Q: What does r2SCAN with spin–orbit coupling give for C36H44 (P-1)?
A: The valence spin splitting is 0.00 meV, the valence spin splitting coefficient α is 0.00 eV Å, the conduction spin splitting is 0.00 meV and the conduction spin splitting coefficient α is 0.00 eV Å.

Task: estimate the r2SCAN+D3(BJ) result for scandium oxychloride (Pmmn) (remark: doubtful).
Answer: electron effective mass 1.84 electron masses

Task: estimate the r2SCAN result for SrHfWO6 (P-31c).
Answer: gap slope with pressure 10.4 meV/GPa, computed gap slope with log volume -0.89 eV, computed least direct gap slope with log volume -0.30 eV and hydrostatic bulk modulus 85.9 GPa

Task: estimate the r2SCAN result for Rb3LiCd2F9 (P-3m1).
Answer: site moments (Cd) 0.11 μB

Q: What does r2SCAN give for Ta2Co (I4/mcm)?
A: The states at the Fermi level is 0.80 per eV per atom.

Task: estimate the r2SCAN result for La2Pd4Pt2B(110) (I4/mmm) (outermost layer Pd2Pt2B, subsurface Pd and, on the other side, outermost layer Pd, subsurface 2 La).
Answer: mean surface energy 1.34 J/m² and mean tensile surface stress averaged over directions 2.7 N/m

Q: What does r2SCAN give for SrIrGa3 (Cmcm)?
A: The interband ε2 (0.5 eV) is 54, the interband ε2 (0.75 eV) is 36, the interband ε2 (1 eV) is 35, the interband ε2 (1.25 eV) is 25, the interband ε2 (1.5 eV) is 23 and the interband ε2 (2 eV) is 23.

Task: estimate the PET-MAD-S 1.6 (machine-learned potential) result for ordered In0.5Al0.5N (P3m1) ([0001] axis strained uniaxially by +1.5%).
Answer: mean lattice thermal conductivity at 300 K 97.88 W/(m K), lattice thermal conductivity across the c axis at 300 K 106.7 W/(m K), lattice thermal conductivity along the c axis at 300 K 80.26 W/(m K) and mean lattice thermal conductivity at 300 K with a single isotope of each element 98.89 W/(m K)